Computed values

DFT-HSE06 gives ThMgAsN (P4/nmm) a theoretical band gap of 1.63 eV.
MACE-MPA-0 (machine-learned potential) predicts that hexagonal LuSi$_2$ (lutetium disilicide) (P6/mmm) has a lowest optical phonon at the zone centre (negative if imaginary) of 135.5 cm⁻¹.
DFT-PBE gives monoclinic Li1 O2 V1 (Cm) a density of 4.34 g/cm³, an energy above competing phases of -24 meV/atom and a cohesive energy of 5.59 eV/atom. Experimentally, Li1 O2 V1 (R-3m) has a density of 4.4 g/cm³.
r2SCAN+rVV10 gives monoclinic CsCrBr$_3$ (cesium chromium tribromide) (C2/c) an energy of formation of -1.47 eV per atom.
DFT-r2SCAN gives orthorhombic B4 Mg1 Ti1 (Immm) a density of 3.57 g/cm³, an energy above competing phases of 72 meV/atom, a cohesive energy of 5.76 eV/atom and a states at Fermi level of 0.24 per eV per atom.
DFT-HSE06 gives hexagonal H6 Li2 Ti1 (P$\bar{6}$2m) a theoretical least direct gap of 3.87 eV.
r2SCAN+rVV10 gives orthorhombic TcCl$_4$ (technetium tetrachloride) (Cmmm) a density of 3.36 g/cm³ and a cohesive energy of 3.36 eV/atom. Measurements on TcCl4 (Pbca) find a density of 3.3 g/cm³.
spin-polarised G0W0@r2SCAN (with PBEsol+U's spin-orbit coupling added) predicts that orthorhombic Cr1 Li1 Mn1 O4 (Imma) (start: r²SCAN) has a band gap by G0W0 from r2SCAN with spin-orbit coupling of 2.09 eV, a splitting of the conduction edge between the spins by G0W0 from r2SCAN with spin-orbit coupling of 0.00 eV and a margin from the conduction edge up to the lowest empty d level by G0W0 from r2SCAN with spin-orbit coupling of 0.00 eV.
DFT-r2SCAN gives orthorhombic Al9 Ba1 Fe2 H2 (Cmmm) a net moment of 0.00 μB per atom.
r2SCAN+rVV10 gives rhombohedral Br2 Cl3 Cs3 Cu2 (R32) a volume of 31.9 Å³ per atom.
MEAM (force field) gives CoPd (R-3m) (+1.5% uniaxial strain along [0001]) an energy relative to the unstrained cell of 2.929 meV/atom and a uniaxial stress, positive in tension of 4.795 GPa.
DFT-HSE06 gives monoclinic Br1 I1 O1 Ta1 (C2/m) a theoretical band gap of 1.86 eV.